formula; space group; functional; harmonic heat capacity C_V at 298 K (r2SCAN) [J/(mol K)]
Al2BiSb (aluminum bismuth antimonide); P-4m2, #115; r2SCAN+rVV10, harmonic, at constant volume; 91.6
LiBe3BO5; P21; r2SCAN, harmonic, at constant volume; 127